Computed values

Formula & Space group & Method & Result \\
\hline
tetragonal YAuGa$_{5}$ & P4/mmm & r2SCAN & E_above_hull 93 meV/atom; energy of cohesion 3.45 eV atom⁻¹; electronic DOS g(E$_{F}$) 0.32 per eV per atom; band-structure Sommerfeld coefficient γ$_{band}$ 5.32 mJ/(mol K²); density ρ 7.83 g/cm^3; DFT+SOC formation energy -0.359 eV atom⁻¹ \\
hexagonal Y$_{3}$Mg$_{3}$PdCuZn & P-6 & r2SCAN & E_above_hull 3 meV/atom; energy of cohesion 3.40 eV atom⁻¹; electronic DOS g(E$_{F}$) 0.76 per eV per atom; band-structure Sommerfeld coefficient γ$_{band}$ 16.11 mJ/(mol K²); density ρ 4.85 g/cm^3 \\
tetragonal Sc$_{2}$FePd & P4/mmm & r2SCAN & E_above_hull 100 meV/atom; energy of cohesion 4.64 eV atom⁻¹; electronic DOS g(E$_{F}$) 0.90 per eV per atom; band-structure Sommerfeld coefficient γ$_{band}$ 8.48 mJ/(mol K²); density ρ 6.13 g/cm^3 \\
rhombohedral Sc$_{4}$Ru$_{2}$PdSn & R-3m & r2SCAN & E_above_hull 86 meV/atom; energy of cohesion 5.19 eV atom⁻¹; electronic DOS g(E$_{F}$) 0.51 per eV per atom; band-structure Sommerfeld coefficient γ$_{band}$ 9.52 mJ/(mol K²); density ρ 7.00 g/cm^3; DFT+SOC formation energy -0.675 eV atom⁻¹ \\